Simulation summary

| formula | symmetry | method | result |
|---|---|---|---|
| tetragonal ZnGa₉Al₂ intermetallic | P4/mmm | r²SCAN | zinc 3d density of states at the Fermi energy per eV per zinc atom 0.013; gallium 4s density of states at the Fermi energy per eV per gallium atom 0.11; gallium 4p density of states at the Fermi energy per eV per gallium atom 0.29; aluminum 3p density of states at the Fermi energy per eV per aluminum atom 0.28 |
| Mg3Ni4P4 | Immm | r²SCAN | unscreened intraband plasma energy 3.79 eV; minimum unscreened ħω_p over polarizations 2.74 eV; energy of the lowest plasmon mode 19.10 eV; solar absorptance of an opaque sample 54 %; visible transmittance T_vis at a film thickness of 10 nm 32 %; width of the hyperbolic region 0.00 eV |